Computed values

Within r2SCAN+SOC, hole carriers in trirutile-type lithium hexafluorogermanate is found to have a Seebeck coefficient at 900 K (doping 1e+18 per cm³) of 815 μV/K, a Seebeck coefficient at 900 K (doping 1e+19 per cm³) of 617 μV/K, a Seebeck coefficient at 900 K (doping 1e+20 per cm³) of 419 μV/K and a Seebeck coefficient at 900 K (doping 1e+21 per cm³) of 228 μV/K. HfNbMo2 (space group P4/mmm, no. 123) was studied in DFT-r2SCAN, where its states at the Fermi level equals 1.12 per eV per atom. Within DFT-r2SCAN, TiNbO4 (space group I-4m2) (+2.25% shear strain between [100] and [001]) is found to have a mean distance to the nearest neighbour of 1.978 Å, a shortest distance from O to its first shell of neighbours of 1.961 Å and a longest distance from O to its first shell of neighbours of 2.041 Å. CoNi9Ga2 (space group P4/mmm, no. 123) was studied in DFT-r2SCAN, where its plasma frequency equals 4.15 eV, its rms Fermi velocity equals 3.51 ×10⁵ m/s, its resistivity times mean free path equals 12.4 ×10⁻¹⁶ Ω m², its lowest plasma frequency equals 3.64 eV, its highest plasma frequency equals 4.38 eV and its resistivity times mean free path along best axis equals 11.0 ×10⁻¹⁶ Ω m². HfCoRh2 (space group P4/mmm, no. 123) was studied in DFT-r2SCAN, where its interband ε2 (0.5 eV) equals 16, its interband ε2 (0.75 eV) equals 25, its interband ε2 (1 eV) equals 34, its interband ε2 (1.25 eV) equals 24, its interband ε2 (1.5 eV) equals 15 and its interband ε2 (2 eV) equals 20. Within r2SCAN+rVV10, amorphous Ga50Zn50 oxide (remark: a learned potential made the glass; this method failed its lab check; its conductivities tend to be low) is found to have a Allen-Feldman thermal conductivity (600 K) of 0.896 W/(m K). ordered Cd0.5Zn0.5S0.25Te0.75 (space group P3m1, no. 156) was studied in LDA+U, where its volume equals 27.9 Å³ per atom. La2CoCu3Ge4 (space group P-4m2, no. 115) was studied in DFT-r2SCAN, where its plasma frequency equals 3.11 eV, its rms Fermi velocity equals 4.11 ×10⁵ m/s, its resistivity times mean free path equals 23.1 ×10⁻¹⁶ Ω m², its lowest plasma frequency equals 2.73 eV, its highest plasma frequency equals 3.28 eV and its resistivity times mean free path along best axis equals 21.6 ×10⁻¹⁶ Ω m². HfRhPtIn (space group F-43m, no. 216) was studied in DFT-r2SCAN, where its formation energy equals -0.85 eV per atom. Sn2PbSi (space group P-6m2, no. 187) (uniaxial strain ∥ [0001]: -2%) was studied in DFT-PBEsol (remark: doubtful), where its density of states within about 0.2 eV of the Fermi level equals 0.202 states/eV per atom. Cmcm FeAl6(111) on I41md NbAs(001) was studied in r2SCAN+rVV10, where its shortest distance across equals 2.60 Å. Mg2BiSe (space group R-3m, no. 166) was studied in DFT-r2SCAN, where its plasma frequency equals 4.74 eV, its rms Fermi velocity equals 9.25 ×10⁵ m/s, its resistivity times mean free path equals 21.5 ×10⁻¹⁶ Ω m², its lowest plasma frequency equals 0.58 eV, its highest plasma frequency equals 5.80 eV and its resistivity times mean free path along best axis equals 14.5 ×10⁻¹⁶ Ω m². Within r2SCAN+D3(BJ), a neutral H interstitial (H_i) in Ba4Bi2O (space group P21/m, no. 11) (28-atom simulation cell) (remark: doubtful) is found to have a net spin moment of the cell of 0.500 μB and a largest spin moment on one atom of 0.110 μB. ZrCoSn(0001) surface (space group P-62m, no. 189) (top layer Zr3Co, then Co2Sn3) was studied in DFT-r2SCAN, where its work function equals 3.80 eV. Within DFT-r2SCAN, Mg2ScCr3Se8 (space group R-3m) (at 600 K) is found to have a median free path (heat carriers) of 64 nm, a median speed (heat carriers) of 2.4 km/s and a median lifetime (heat carriers) of 19 ps. Y2IrGa3(11-2) surface (space group Cm, no. 8) was studied in r2SCAN+rVV10, where its surface energy equals 1.43 J/m².